hexagonal Y₃Rh₉Sn₃Si₂ (#189) / DFT-r2SCAN / CIELAB lightness 78 / redness (a*) 0.00 / b* value 6 / C* (CIELAB color) 6
monoclinic Ag₂As₂Se₅ (#12) / r2SCAN+rVV10 / CIELAB lightness 63 / redness (a*) 4 / b* value 9 / C* (CIELAB color) 10
cubic Ba₂ZnTcO₆ (#225) / DFT-r2SCAN / CIELAB lightness 55 / redness (a*) 1 / b* value -11 / C* (CIELAB color) 11
PdPtAg4 (Pmmm) / DFT-r2SCAN / CIELAB lightness 82 / redness (a*) -1 / b* value 8 / C* (CIELAB color) 8
Ca6Au5Ge (Cmmm) / DFT-r2SCAN / CIELAB lightness 83 / redness (a*) 3 / b* value 19 / C* (CIELAB color) 19
orthorhombic Zr₂Au₃Al (#69) / DFT-r2SCAN / CIELAB lightness 82 / redness (a*) -2 / b* value 5 / C* (CIELAB color) 6
monoclinic Nb₈Sn₂Ge (#12) / DFT-r2SCAN / CIELAB lightness 79 / redness (a*) 0.00 / b* value 2 / C* (CIELAB color) 2
orthorhombic AgMgIn₂Te₄ (#42) / r2SCAN+rVV10 / CIELAB lightness 58 / redness (a*) 1 / b* value -2 / C* (CIELAB color) 2
orthorhombic Mg₂Zn (#62) / DFT-r2SCAN / CIELAB lightness 94 / redness (a*) 0.00 / b* value 0.00 / C* (CIELAB color) 0.00
hexagonal Ta₄AuC₃ (#194) / DFT-r2SCAN / CIELAB lightness 80 / redness (a*) -1 / b* value 2 / C* (CIELAB color) 2
Ir3Te4Se2 (C2/m) / DFT-r2SCAN / CIELAB lightness 74 / redness (a*) -2 / b* value -3 / C* (CIELAB color) 3
SrRuSn4 (I4/mcm) / DFT-r2SCAN / CIELAB lightness 67 / redness (a*) 4 / b* value -7 / C* (CIELAB color) 8
orthorhombic Y₆Pd₂Ag (#71) / DFT-r2SCAN / CIELAB lightness 80 / redness (a*) -2 / b* value 3 / C* (CIELAB color) 3
cubic Sc₄IrZn (#216) / DFT-r2SCAN / CIELAB lightness 82 / redness (a*) -6 / b* value 5 / C* (CIELAB color) 7
hexagonal Hf₃RuAl₃Ge₂ (#189) / DFT-r2SCAN / CIELAB lightness 77 / redness (a*) 4 / b* value 2 / C* (CIELAB color) 4
tetragonal PdAuAl₄ (#123) / DFT-r2SCAN / CIELAB lightness 89 / redness (a*) -2 / b* value 60 / C* (CIELAB color) 60
tetragonal Ag₂ZnIn (#123) / DFT-r2SCAN / CIELAB lightness 92 / redness (a*) -1 / b* value 0.00 / C* (CIELAB color) 1
tetragonal Cu₇Ag₃ (#123) / DFT-r2SCAN / CIELAB lightness 89 / redness (a*) 2 / b* value 8 / C* (CIELAB color) 9
tetragonal SrMg₄In₈ (#139) / DFT-r2SCAN / CIELAB lightness 90 / redness (a*) 0.00 / b* value -2 / C* (CIELAB color) 2
cubic ScIrPdSn (#216) / DFT-r2SCAN / CIELAB lightness 70 / redness (a*) -2 / b* value 1 / C* (CIELAB color) 2
tetragonal Ca₂Ir₃AgGe₄ (#115) / DFT-r2SCAN / CIELAB lightness 80 / redness (a*) 5 / b* value 10 / C* (CIELAB color) 11
hexagonal Mg₃PdGa₃Si₂ (#189) / DFT-r2SCAN / CIELAB lightness 81 / redness (a*) 4 / b* value -1 / C* (CIELAB color) 4
tetragonal LaIr₄In₆ (#121) / DFT-r2SCAN / CIELAB lightness 73 / redness (a*) -1 / b* value 5 / C* (CIELAB color) 5
CaAl3 (Pmmn) / DFT-r2SCAN / CIELAB lightness 85 / redness (a*) -1 / b* value -3 / C* (CIELAB color) 3